orthorhombic Li₂PdSe₂ [Cmc2₁, #36] was studied in DFT-PBEsol, where its cell volume (Z = 4) equals 359.3 Å³ and its volume per atom equals 17.97 Å³. beta-ZrNCl was studied in optB86b-vdW, where its cell volume (hexagonal axes) equals 312.1 Å³ and its number of formula units Z equals 6. YPO4 [P21/c] was studied in r²SCAN+rVV10, where its cell volume equals 269.3 Å³ and its number of atoms in the cell equals 24. Within DFT-PBEsol, monoclinic SnGe [C2/m, #12] is found to have a cell volume of 456.4 Å³, a number of formula units Z of 8 and a volume per atom of 28.53 Å³. hexagonal SrGa₂ [P6/mmm, #191] was studied in DFT-PBE, where its cell volume (3 atoms) equals 80.19 Å³. BaSr3Ag4Bi4 [P2/m] was studied in r²SCAN+rVV10, where its cell volume equals 364.4 Å³ and its number of formula units Z equals 1. Within r²SCAN+rVV10, trigonal CoBTe₃ [P3̄, #147] is found to have a cell volume (60 atoms) of 1381 Å³. monoclinic Rb₂Au₂Cd [C2/c, #15] was studied in DFT-r2SCAN, where its cell volume (20 atoms) equals 641.0 Å³. Within DFT-r2SCAN, monoclinic NbCo [P2/m, #10] is found to have a cell volume of 83.40 Å³, a number of formula units Z of 3 and a volume per atom of 13.90 Å³. Within DFT-r2SCAN, FeGe2 [C2/m] is found to have a cell volume of 176.4 Å³ and a number of atoms in the cell of 12. InAlO3 [C2/m] was studied in DFT-PBE, where its cell volume (Z = 4) equals 225.5 Å³. Within DFT-r2SCAN, tetragonal Ta₃Ir₂PtAl₂Sb [P4̄m2, #115] is found to have a cell volume (18 atoms) of 337.1 Å³. trigonal Sc₃InAl₂N₆ [P3m1, #156] was studied in DFT-PBEsol, where its cell volume (Z = 1) equals 125.4 Å³. Within DFT-PBEsol, SnSe3 [P21/m] is found to have a cell volume (8 atoms) of 211.9 Å³. Within DFT-r2SCAN, 3C-GaP is found to have a cell volume (Z = 4) of 162.0 Å³. Within r²SCAN+rVV10, monoclinic Bi₂S₅ [C2, #5] is found to have a cell volume of 1501 Å³ and a number of atoms in the cell of 56. MgGeAs2 [I-42d] was studied in DFT-r2SCAN, where its cell volume equals 394.2 Å³ and its number of formula units Z equals 4. Within DFT-PBEsol, AuCd3 [Pm-3m] is found to have a cell volume (Z = 1) of 76.65 Å³. rhombohedral TlIBr₂ [R3̄m, #166] was studied in r²SCAN+rVV10, where its cell volume (hexagonal axes) equals 404.8 Å³ and its number of formula units Z equals 3. tetragonal LiZnFe₂O₄ [I4̄m2, #119] was studied in DFT-r2SCAN, where its cell volume equals 148.0 Å³ and its number of formula units Z equals 2. tetragonal ordered Mg₀.₅Zn₀.₅SiP₂ [I4̄, #82] was studied in DFT-HSE06, where its cell volume equals 319.5 Å³ and its number of atoms in the cell equals 16. monoclinic InGe₂ [C2/m, #12] was studied in HISS, where its cell volume equals 126.2 Å³ and its number of atoms in the cell equals 6. monoclinic ordered InSBr₀.₅I₀.₅ [Cm, #8] was studied in DFT (LDA), where its cell volume equals 344.0 Å³ and its number of atoms in the cell equals 12. rhombohedral COS [R3m, #160] was studied in MACE-MPA-0+D3(BJ) (machine-learned potential), where its cell volume (hexagonal axes) equals 209.2 Å³, its number of atoms in the cell equals 9 and its volume per atom equals 23.25 Å³. Within r²SCAN+rVV10, AuTlBr4 [C2/m] is found to have a cell volume of 390.6 Å³ and a number of formula units Z of 2. Within PET-OMAD-S (machine-learned potential), dhcp Al [P63/mmc] is found to have a cell volume of 64.96 Å³, a number of atoms in the cell of 4 and a volume per atom of 16.24 Å³. Within PET-OMat-S (machine-learned potential), orthorhombic Au₂PbP₂ [Cmcm, #63] is found to have a cell volume of 433.5 Å³ and a number of formula units Z of 4. tetragonal Pt₂Si was studied in PBE0, where its cell volume equals 91.80 Å³ and its number of atoms in the cell equals 6. Within MACE-MPA-0 (machine-learned potential), B3 MgS is found to have a cell volume (Z = 4) of 185.9 Å³. Within DFT-r2SCAN, ScRhZnCd3 [R3m] is found to have a cell volume (hexagonal axes, Z = 3) of 325.2 Å³. Within DFT-PBEsol, tetragonal YCoGa₅ [P4/mmm, #123] is found to have a cell volume of 116.2 Å³ and a number of formula units Z of 1. Within DFT-PBE, Mg2SSe [P3m1] is found to have a cell volume of 99.60 Å³ and a number of formula units Z of 1.